When Ca2Pt3CuAs4 (P-4m2) is calculated with DFT (r2SCAN), the conventional cell volume (Z = 1) is 189.3 Å³. We ran DFT (r2SCAN) on the In-Ga-Bi compound InGa14Bi (No. 38) and found that its unit cell volume (Z = 2) is 647.0 Å³. We ran MACE-MPA-0+D3(BJ) (machine-learned potential) on W3MoS2Se6 (No. 6) and found that its volume of the unit cell is 240.6 Å³ and its number of formula units Z is 1. When L12 PdCu3 is calculated with PET-MAD-S 1.6 (machine-learned potential), the volume of the conventional unit cell (4 atoms) is 49.45 Å³. We ran DFT-PBEsol on Pb4GeS2Se3 (No. 166) and found that its unit cell volume (hexagonal axes) is 776.1 Å³, its number of formula units Z is 3 and its volume per atom is 25.87 Å³. When rocksalt sodium hydride is calculated with OFR2, the unit cell volume is 108.2 Å³ and the number of atoms in the cell is 8. When the Ni-In-Sn compound Ni3In2Sn3 (No. 166) is calculated with DFT (LDA), the cell volume V (hexagonal axes) is 431.7 Å³, the number of formula units Z is 3 and the volume per atom is 17.99 Å³. When the Mo-Ni compound Mo2Ni7 (No. 12) is calculated with SevenNet-l3i5 (machine-learned potential), the conventional cell volume is 211.2 Å³ and the number of atoms in the cell is 18.